DFT results

crystal	symmetry	theory	unit cell volume (Z = 1) [Å³]
YTaO₄	P-4m2, no. 115	DFT-PBEsol	67.14